DFT results

Formula & Space group & Method & Result \\
\hline
intermetallic ZnScZr$_{2}$ & P4mm & MACE-MPA-0 (machine-learned potential) & lowest optical phonon at the zone centre (negative if imaginary) 94.58 cm⁻¹ \\
Au(111)–monolayer PdSe$_{2}$ interface & - & r2SCAN+rVV10 & unrelaxed work of separation 0.803 J/m²; spacing 2.535 Å; work function of the contact 5.295 eV; change of vacuum level on adding the sheet -0.588 eV \\